DFT results

Ga2ZnGeN4 (No. 121), (110) face
functional: band alignment (HSE06, as a correction to r²SCAN+rVV10)
HER driving force of conduction-band electrons at pH 7 from HSE06: 0.40 eV
E(O₂/H₂O) − EV (HSE06, pH 7): 1.37 eV
minimum HSE06 band-edge margin of the lowest-energy surface for straddling the water redox potentials at neutral pH: 0.40 eV

Rh3CuCa2O8 (No. 8)
functional: HSE06 hybrid DFT
theoretical Eg^dir: 0.83 eV

Pd2Rh2Sr5Ge4H5F (No. 119)
functional: r2SCAN meta-GGA
G-modulus: 32 GPa
Young modulus: 81 GPa

VMnSe4 (No. 12)
functional: r²SCAN + SOC
magnetic hardness parameter κ: 1.85
BH_max limit: 30 kJ/m³
spin magnetisation: 0.39 T

Al3IrMg2 (No. 194)
functional: r2SCAN meta-GGA
Im ε_inter at ħω = 0.5 eV: 58
Im ε_inter at ħω = 0.75 eV: 42
Im ε_inter at ħω = 1 eV: 28
Im ε_inter at ħω = 1.25 eV: 20
Im ε_inter at ħω = 1.5 eV: 18
Im ε_inter at ħω = 2 eV: 18

alpha-quartz SiO2 (No. 154), C_{Si}-O_{i} associate
functional: HSE06 hybrid DFT
remark: C_Si–O_i(-2) is lower with its parts further apart
metastable (-2/-1) CTL above the VBM: 4.67 eV
metastable (-2/-1) CTL below the CBM: 3.12 eV

PtK2H4 (No. 136)
functional: r2SCAN meta-GGA
square root of the per-axis mean-square displacement (MSD) of K at 0 K: 0.066 Å
square root of the per-axis mean-square displacement (MSD) of Pt at 0 K: 0.041 Å
square root of the per-axis mean-square displacement (MSD) of H at 0 K: 0.150 Å

BiB4O9H3 (No. 2), conduction electrons
functional: HSE06 + SOC
remark: The electrons are so heavy that they may hop rather than move in bands, which the calculation assumes
Seebeck coefficient (1e+18 cm⁻³ doping, 300 K): -672 uV/K
Seebeck coefficient (1e+19 cm⁻³ doping, 300 K): -474 uV/K
Seebeck coefficient (1e+20 cm⁻³ doping, 300 K): -278 uV/K
Seebeck coefficient (1e+21 cm⁻³ doping, 300 K): -97 uV/K

InFeF6 (No. 163)
functional: r²SCAN+U
largest phonon frequency in the Brillouin zone: 626 1/cm
frequency of the uppermost LO branch as q → 0: 625 1/cm
average phonon frequency: 282 1/cm
TD derived from the average phonon frequency: 540 K
maximum phonon gap: 52 1/cm
energy of zero-point lattice vibrations: 52.4 meV per atom

NbCu (No. 221)
functional: PET-OMat-S (machine-learned potential)
remark: without LO-TO splitting
highest phonon wavenumber at q = 0 (without LO–TO splitting): 165 1/cm

BaPdAl2 (Cmcm)
functional: r2SCAN meta-GGA
N_5d(EF) of Ba in states/(eV·Ba atom): 0.63
N_4d(EF) of Pd in states/(eV·Pd atom): 0.17
N_3p(EF) of Al in states/(eV·Al atom): 0.49

NiCu2W (No. 123), in the unit cell of WRu2Ni
functional: r2SCAN meta-GGA
mean density of states in a window of roughly ±0.2 eV centred on EF: 0.662 states/eV per atom
avg. Fermi velocity vF: 3.063 10⁵ m/s
spin polarization near the Fermi level: -44.73 %
largest local magnetic moment (spin contribution): 1.137 Bohr magnetons